{"compound": "Ti5Ru4Cu", "space_group": "P4/m", "system": "(110) surface, 14.4 Å film", "method": "HISS", "near-Fermi-level density of states (DOS, window half-width ≈ 0.2 eV) [states/eV per atom]": 0.444}